{"compound": "CuAg3O2", "space_group": "R-3m", "method": "GGA-PBE", "unit cell volume (hexagonal axes, Z = 3) [Å³]": 309.9}
{"compound": "CaAgSb", "space_group": "Pnma", "method": "PET-MAD-S 1.6 (machine-learned potential)", "unit cell volume [Å³]": 300.1, "number of formula units Z": 4}
{"compound": "NaY2RuIrH12", "space_group": "R3m", "method": "r2SCAN meta-GGA", "unit cell volume (hexagonal axes, Z = 3) [Å³]": 499.8}
{"compound": "2H-MoSe2", "method": "GGA-PBE", "unit cell volume [Å³]": 144.7, "number of formula units Z": 2}